Compound; Space group; Theory; Result
RbTaN2; P4/nmm; r2SCAN+rVV10; unit cell volume (Z = 2) 141.7 Å³
epsilon-tantalum(III) nitride; P6̄2m; vdW-DF-cx; unit cell volume (6 atoms) 67.94 Å³
cubic V₃Zn; Pm3̄m; r²SCAN; unit cell volume (4 atoms) 53.72 Å³
NaTlIn2C2; P-6m2; PBE; "unit cell volume 124.9 Å³; number of atoms in the cell 6; volume per atom 20.81 Å³"